formula  space group  theory  CIELAB lightness  CIELAB red-green coordinate a*  CIE b*  C* value in CIELAB color space
orthorhombic CaPt₂Si₄  Pnma  r2SCAN  76  0.00  0.00  0.00
monoclinic Y₃Ni₃Ge  C2/m  r2SCAN  79  1  6  6
rhombohedral Sc₄CoNi₂Rh  R-3m  r2SCAN  70  4  4  6
tetragonal Ni₂RhCu  I4/mmm  r2SCAN  87  -1  5  5
monoclinic Hf₂Ti₂N₃  C2/m  r2SCAN  76  -1  -5  5
TiPdPt6  P4/mmm  r2SCAN  88  1  -1  1
trigonal Zr₄In₂CN  P-3m1  r2SCAN  78  -3  3  4
rhombohedral BaPdGe₂  R-3m  r2SCAN  71  -1  6  6
NiPt2Cu  R-3m  r2SCAN  85  1  2  2
Mg4Pd5Al  P4/mmm  r2SCAN  83  2  14  14
monoclinic Ca₂Pd₃Ga₂  C2/m  r2SCAN  77  2  10  10
tetragonal La₂Ag₃InAl₄  P-4m2  r2SCAN  78  0.00  1  1
cubic Ba₂InReO₆  Fm-3m  r2SCAN  44  -1  -5  5
hexagonal titanium monoantimonide  P6₃/mmc  r2SCAN  74  0.00  -2  2
Mg3Rh5P2  P4/mbm  r2SCAN  78  0.00  8  8
tetragonal ScHfRh  P4/nmm  r2SCAN  77  0.00  6  6
orthorhombic Rh₄ZnAl₃  Pmmm  r2SCAN  76  1  1  2
tetragonal Ni₇GeSb₂  I4/mmm  r2SCAN  82  2  12  12
monoclinic Th₄GeAsTe₂  P2/m  r2SCAN+rVV10  57  -2  -8  8
cubic Y₄Rh₇Si₆  Im-3m  r2SCAN  77  0.00  5  6
monoclinic Ca₃Cu₂Ge₄  C2/m  r2SCAN  71  -3  -4  5
SrIrGe  P63/mmc  r2SCAN  78  -2  1  2
orthorhombic Y₅CoAg₂  Pbam  r2SCAN  79  -1  3  3
tetragonal Sc₂CuAu₃  P4mm  r2SCAN  76  -4  2  4
Nb3C2S  P63/mmc  r2SCAN  85  -1  7  7
cubic HfTiMoNi  F-43m  r2SCAN  79  5  3  6
monoclinic Rh₄SnAs₃  Pm  r2SCAN  76  0.00  3  3
orthorhombic NiRuGe₂  Pmc2₁  r2SCAN  75  0.00  2  2
Ba4Pt3Ga  Pmm2  r2SCAN  72  2  1  2
hexagonal LaRhPtIn  P-6m2  r2SCAN  77  0.00  1  1
monoclinic Sb₂AsSe  Cm  r2SCAN+rVV10  82  -1  0.00  1
CuHf2S4  Fd-3m  r2SCAN  66  -4  3  5